Computed values

crystal, space group, theory, "largest eigenvalue of κ_lat (r2SCAN, phonon BTE, T = 300 K) [W m⁻¹ K⁻¹]"
NaBiTe2, "R-3m, no. 166", r2SCAN+rVV10, 1.62